{"compound": "tetragonal InSc₂N₃", "space_group": "I4/mmm", "system": "+1.5% (001) biaxial strain", "method": "GGA-PBEsol", "remark": "doubtful", "hole effective mass (harmonic mean over directions) [mₑ]": 0.380}